DFT results

LDA run on SnSi7C8 in P3m1 finished: unit cell volume = 173.6 Å³, number of formula units Z = 1, volume per atom = 10.85 Å³
r²SCAN+rVV10 run on CeAmSe3 in Cmcm finished: unit cell volume = 555.6 Å³, number of atoms in the cell = 20
r²SCAN run on CuZnSe2 in R3m finished: unit cell volume (hexagonal axes) = 513.1 Å³, number of formula units Z = 6
BLYP run on hcp Y in P63/mmc finished: unit cell volume = 67.46 Å³, number of atoms in the cell = 2